Within rev-vdW-DF2, ordered Ba0.375Sr0.625Si2 (Pm) (remark: doubtful: it includes the strain energy of another functional's geometry) is found to have an energy of mixing from BaSi2 and SrSi2 in the Pnma structure of 32.26 meV/atom.